formula & space group & method & Bader volume averaged over Zn sites [Å3] & Bader volume averaged over Fe sites [Å3] & Bader volume averaged over P sites [Å3] & Bader volume averaged over O sites [Å3] \\
\hline
ZnFeP2O7 & #2 & r2SCAN+U & 9.1 & 10.8 & 2.7 & 13.8 \\